First-principles data

crystal  symmetry  method  bulk elastic modulus [GPa]
La2Co2Ge2C  C2/m, No. 12  DFT (r2SCAN)  90
GdSn2  Cmcm, No. 63  DFT (r2SCAN)  61
CsGaTe2  P42/m  DFT (r2SCAN)  6
MoO3  Cc  DFT (r2SCAN)  76
Ba4Nb3O10  I4/mmm, No. 139  DFT (r2SCAN)  149
strontium acetylide-II  C2/c, No. 15  DFT (r2SCAN)  48
BaPdSiGe2  I4mm, No. 107  hybrid DFT (HSE06)  80
full-Heusler Co2ZrGa  Fm-3m  DFT (r2SCAN)  153
In3AlO6  R-3  DFT (r2SCAN)  181
Cu2NiO4  C2/c, No. 15  r2SCAN+U  148
PtTaNbTe6  Cm, No. 8  r2SCAN+rVV10  33
BaSr2Cu3As3  R32  hybrid DFT (HSE06)  57